First-principles data

Q: What does r2SCAN+rVV10 give for a-La–Ba–O (38.4 at.% La, 2 at.% Ba and 59.6 at.% O) (remark: a learned potential made the glass)?
A: The density is 6.114 g/cm³, the modulus of elasticity is 71.5 GPa, the average coordination number of the cations is 6.09, the mean bond distance is 2.453 Å and the formation energy per atom (E_form) is -3.60 eV/atom.

Task: estimate the DFT (r2SCAN) result for AsHfSi (I4/mmm, #139).
Answer: density 8.79 g/cm³, energy relative to competing phases 81 meV atom⁻¹, crystal binding energy relative to isolated atoms 5.32 eV/atom and D(EF) 0.26 per eV per atom

Q: What does DFT (r2SCAN) give for GeRuTi4 (P2_1/m, #11)?
A: The density is 6.56 g/cm³, the energy relative to competing phases is 50 meV atom⁻¹, the crystal binding energy relative to isolated atoms is 5.39 eV/atom and the D(EF) is 0.51 per eV per atom.

Measurements on BeN2Si (Pna21) find a density of 3.24 g/cm³ (298 K, X-ray).
Task: estimate the DFT (r2SCAN) result for orthorhombic BeN2Si.
Answer: density 3.24 g/cm³, energy relative to competing phases -143 meV atom⁻¹ and crystal binding energy relative to isolated atoms 5.91 eV/atom

Task: estimate the DFT (r2SCAN) result for HfTaRe (Imma).
Answer: density 16.39 g/cm³, energy relative to competing phases -40 meV atom⁻¹, crystal binding energy relative to isolated atoms 7.68 eV/atom and D(EF) 0.39 per eV per atom

Q: What does DFT (PBEsol) give for Hf2MnPt9 (P4/mmm, #123) (ferromagnetic (110) planes stacked antiferromagnetically)?
A: The density is 19.45 g/cm³ and the average distance from each atom to its closest neighbor is 2.776 Å.

Task: estimate the DFT (r2SCAN) result for LiNbO2 (P6_3/mmc, #194).
Answer: density 5.75 g/cm³, energy relative to competing phases -117 meV atom⁻¹ and crystal binding energy relative to isolated atoms 6.02 eV/atom

Task: estimate the a learned potential result for a-GaAsTe (atomic ratio Ga:As:Te = 13:21:66).
Answer: density 5.366 g/cm³, atomic number density 29.645 atoms/nm³ and mean coordination number 2.650

Task: estimate the r2SCAN+rVV10 result for a-GeTeS (atomic ratio Ge:Te:S = 16:50:34) (remark: a learned potential made the glass; the alloy has partly unmixed).
Answer: density 4.44 g/cm³

Q: What does r2SCAN+rVV10 give for a-Al–Si–Y–O–N (32.3 at.% Al, 6.9 at.% Si, 3.9 at.% Y, 34.7 at.% O and 22.2 at.% N) (remark: a learned potential made the glass)?
A: The density is 3.29 g/cm³.

In experiments on Se2W (hexagonal, P63/mmc), the density is 9.2 g/cm³ (298 K).
Q: What does r2SCAN+D3(BJ) give for Se2W (P2_1/m, #11)?
A: The density is 8.768 g/cm³, the average distance from each atom to its closest neighbor is 2.539 Å, the a-axis lattice constant is 5.917 Å, the length of lattice vector b is 3.299 Å, the unit cell dimension c is 6.636 Å and the lattice parameter β (conventional cell) is 91.88 deg.

Task: estimate the r2SCAN+rVV10 result for Bi2Pd2Sr (P4/nmm, #129).
Answer: density 9.48 g/cm³

Q: What does DFT (r2SCAN) give for Fe13Nb8Si3 (P-3m1, #164)?
A: The density is 7.97 g/cm³, the energy relative to competing phases is 1 meV atom⁻¹, the crystal binding energy relative to isolated atoms is 5.52 eV/atom and the D(EF) is 0.93 per eV per atom.

Task: estimate the DFT (r2SCAN) result for N2Ti3 (C2/m, #12).
Answer: density 5.07 g/cm³, energy relative to competing phases 20 meV atom⁻¹, crystal binding energy relative to isolated atoms 6.38 eV/atom and D(EF) 0.38 per eV per atom

Task: estimate the hybrid DFT (HSE06) result for AgHf13O42Zn14 (P1, #1).
Answer: density 8.24 g/cm³

Task: estimate the DFT (r2SCAN) result for AsCa5Pd2 (I4/mcm, #140).
Answer: density 3.86 g/cm³, energy relative to competing phases 56 meV atom⁻¹, crystal binding energy relative to isolated atoms 3.46 eV/atom and D(EF) 0.35 per eV per atom

Q: What does DFT (r2SCAN) give for Ba7Bi3S2 (I4/mmm)?
A: The density is 5.229 g/cm³, the average distance from each atom to its closest neighbor is 3.193 Å, the a-axis lattice constant is 5.922 Å, the unit cell dimension c is 29.93 Å and the mean distance between the sulfur site and the 5 closest atoms is 2.985 Å.

Task: estimate the DFT (r2SCAN) result for Fe3MnZr2 (R-3m, #166).
Answer: density 7.41 g/cm³, energy relative to competing phases 5 meV atom⁻¹, crystal binding energy relative to isolated atoms 4.95 eV/atom and D(EF) 0.34 per eV per atom

Task: estimate the DFT (r2SCAN) result for Al4Si (I4/m, #87).
Answer: density 2.94 g/cm³, energy relative to competing phases 119 meV atom⁻¹, crystal binding energy relative to isolated atoms 3.70 eV/atom and D(EF) 0.40 per eV per atom

Q: What does r2SCAN+rVV10 give for Ba3Na4O24SrTa4Ti4 (Cm, #8)?
A: The density is 6.36 g/cm³, the energy relative to competing phases is 24 meV atom⁻¹ and the crystal binding energy relative to isolated atoms is 6.56 eV/atom.

Q: What does r2SCAN+rVV10 give for Cl2HHo (P6_3/mmc, #194)?
A: The density is 5.15 g/cm³ and the energy relative to competing phases is -47 meV atom⁻¹.

Q: What does r2SCAN+rVV10 give for AgSrTe3V (P2_1/m, #11)?
A: The density is 6.37 g/cm³.

Task: estimate the r2SCAN+rVV10 result for OsGa2 (I4/mmm).
Answer: density 13.09 g/cm³, energy relative to competing phases 56 meV atom⁻¹, crystal binding energy relative to isolated atoms 5.07 eV/atom and D(EF) 0.01 per eV per atom

Task: estimate the r2SCAN+rVV10 result for AlAuBa2 (R3m, #160).
Answer: density 5.17 g/cm³

Experimentally, EuSi (Cmcm) has a density of 5.693 g/cm³ (X-ray).
Q: What does DFT (r2SCAN) give for EuSi (Cmcm, #63)?
A: The density is 5.99 g/cm³, the energy relative to competing phases is -40 meV atom⁻¹, the crystal binding energy relative to isolated atoms is 4.10 eV/atom and the D(EF) is 0.82 per eV per atom.

Q: What does DFT (r2SCAN) give for AgCaLaSb2 (Cmc2_1, #36)?
A: The density is 5.72 g/cm³, the energy relative to competing phases is 94 meV atom⁻¹ and the crystal binding energy relative to isolated atoms is 3.80 eV/atom.

Task: estimate the DFT (PBEsol) result for Ag2CaS2 (I4/mmm, #139).
Answer: density 5.452 g/cm³, average distance from each atom to its closest neighbor 2.747 Å, a-axis lattice constant 3.821 Å, unit cell dimension c 13.35 Å and mean distance between the calcium site and the 8 closest atoms 3.082 Å

Task: estimate the DFT (r2SCAN) result for Ni5PSi (P6_3cm, #185).
Answer: density 7.80 g/cm³, energy relative to competing phases 35 meV atom⁻¹, crystal binding energy relative to isolated atoms 4.94 eV/atom and D(EF) 0.58 per eV per atom

Task: estimate the r2SCAN+U+rVV10 result for Cr2FeNO10 (C2/m, #12) (remark: elastically unstable).
Answer: density 3.19 g/cm³

Q: What does DFT (PBEsol) give for V2TaCrNb2C6 (C2) (remark: not the ground state)?
A: The density is 8.291 g/cm³, the average distance from each atom to its closest neighbor is 2.088 Å, the a-axis lattice constant is 5.265 Å, the length of lattice vector b is 9.123 Å, the unit cell dimension c is 5.247 Å and the lattice parameter β (conventional cell) is 109.6 deg.

Q: What does DFT (r2SCAN) give for amorphous Si39Ca36Mg25 (remark: a learned potential made the glass)?
A: The density is 2.125 g/cm³ and the formation energy per atom (E_form) is -0.269 eV/atom.

Q: What does DFT (r2SCAN) give for AsGaSr (Pnma, #62)?
A: The density is 4.94 g/cm³, the energy relative to competing phases is 19 meV atom⁻¹, the crystal binding energy relative to isolated atoms is 3.46 eV/atom and the D(EF) is 0.05 per eV per atom.